First-principles data

According to r2SCAN, NaCa$_{12}$Sn$_4$SbTe$_{18}$ in Cm has a volume of the conventional unit cell of 2353 Å³ and a number of formula units Z of 2. At the r2SCAN level, PtAl$_4$B in I4$_1$/amd shows a volume of the unit cell (24 atoms) of 363.1 Å³ and a volume per atom of 15.13 Å³. At the r2SCAN level, Ag$_2$MgSnS$_4$ in P-42m shows a unit cell volume (Z = 1) of 190.9 Å³. At the r2SCAN+D4 level, NbI3 in C2/m shows a unit cell volume (Z = 4) of 570.6 Å³. According to r2SCAN, HfZrNi$_4$B$_4$ in Cmmm has a volume of the conventional unit cell of 203.8 Å³, a number of formula units Z of 2 and a volume per atom of 10.19 Å³. According to SevenNet-0 (machine-learned potential), CoPd in P-6m2 has a unit-cell volume of 27.03 Å³ and a number of formula units Z of 1. At the PBEsol level, Cu$_2$BiScSe$_4$ in Fmm2 shows a volume of the unit cell (32 atoms) of 808.4 Å³. At the PBEsol level, SnGeBi$_2$Sb$_2$Te$_8$ in C2/m shows a unit-cell volume (28 atoms) of 852.9 Å³. According to SevenNet-l3i5 (machine-learned potential), Sc$_3$PdO in I4/mcm has a cell volume V (20 atoms) of 333.7 Å³. At the r2SCAN level, TiCuAuAl in F-43m shows a unit cell volume of 240.5 Å³ and a number of atoms in the cell of 16. At the r2SCAN level, alpha-Nb$_2$C in Pnma shows a volume of the conventional unit cell of 169.0 Å³ and a number of atoms in the cell of 12. According to PBEsol, ZrAl$_2$ in Fddd has a volume of the conventional unit cell of 445.4 Å³ and a number of formula units Z of 8. At the PBEsol level, ZnBH5 in C2/c shows a cell volume V of 224.8 Å³ and a number of formula units Z of 4. At the HSE06 level, CuInAl$_3$GaSe$_8$ in R3m shows a volume of the conventional unit cell (hexagonal axes, 42 atoms) of 923.0 Å³ and a volume per atom of 21.98 Å³. At the HSE06+D3 level, InSeI in R3m shows a volume of the unit cell (hexagonal axes) of 296.3 Å³, a number of atoms in the cell of 9 and a volume per atom of 32.92 Å³. At the r2SCAN level, V$_5$Cr in Cmmm shows a unit cell volume of 156.4 Å³, a number of atoms in the cell of 12 and a volume per atom of 13.03 Å³. At the PBE level, Nb2AsP in Pc shows a unit-cell volume (8 atoms) of 134.6 Å³ and a volume per atom of 16.82 Å³. According to r2SCAN, FeAl$_3$Si$_2$ in Pbcn has a unit cell volume (Z = 4) of 341.3 Å³. At the r2SCAN level, Li$_2$ZrGeN$_2$O$_2$ in Pmm2 shows a unit cell volume of 80.50 Å³ and a number of formula units Z of 1. At the r2SCAN level, Hf5Ge3 in P63/mcm shows a cell volume of 303.4 Å³ and a number of formula units Z of 2. At the r2SCAN level, MoPd$_5$Cu$_4$ in P4/mmm shows a unit cell volume of 135.9 Å³ and a number of atoms in the cell of 10. At the PET-OMAD-S (machine-learned potential) level, CaZrPd$_2$Pb in Cmmm shows a unit cell volume (Z = 4) of 412.3 Å³. At the PBE level, Pb2HfTiO6 in Amm2 shows a volume of the unit cell of 276.9 Å³ and a number of formula units Z of 2. According to r2SCAN, ZrFeSb in P63mc (remark: doubtful) has a conventional cell volume of 113.2 Å³, a number of atoms in the cell of 6 and a volume per atom of 18.86 Å³. At the r2SCAN level, Ba4Ga6Al8SiGe in I-42m shows a cell volume of 904.8 Å³, a number of formula units Z of 2 and a volume per atom of 22.62 Å³. At the r2SCAN level, YCu$_4$Al$_2$ in I4/mmm shows a unit cell volume of 206.1 Å³ and a number of atoms in the cell of 14. At the PBEsol level, delafossite CuLaO2 in R-3m shows a volume of the unit cell (hexagonal axes) of 212.3 Å³, a number of atoms in the cell of 12 and a volume per atom of 17.69 Å³. At the r2SCAN+rVV10 level, KAuO in I4/mmm shows a unit cell volume of 505.2 Å³, a number of formula units Z of 8 and a volume per atom of 21.05 Å³. According to r2SCAN, Ba$_3$SmRhO$_6$ in R-3c has a unit-cell volume (hexagonal axes) of 1081 Å³, a number of atoms in the cell of 66 and a volume per atom of 16.38 Å³. According to r2SCAN, AgPdS4 in P2/c has a unit cell volume (12 atoms) of 239.9 Å³. At the HSE06+D3 level, CO in Pnma shows a cell volume V of 180.5 Å³, a number of formula units Z of 4 and a volume per atom of 22.56 Å³. According to PET-OMat-S (machine-learned potential), Nb$_6$NiZn in Pm-3 has a cell volume V of 136.2 Å³ and a number of atoms in the cell of 8.